DFT results

| crystal | space group | method | result |
|---|---|---|---|
| Ti2GeO6 | P-31m | MACE-MPA-0 (machine-learned potential) | unit cell volume (9 atoms) 91.30 Å³ |
| YbHf2Ta3Ge3 | I4/mmm | DFT-r2SCAN | unit cell volume 688.3 Å³; number of formula units Z 4 |
| CoSi2 | Cmce | r2SCAN+SOC | unit cell volume 293.3 Å³; number of atoms in the cell 24 |
| Ca4Ni3B4N4 | P-42m | DFT-PBE | unit cell volume (Z = 1) 191.4 Å³ |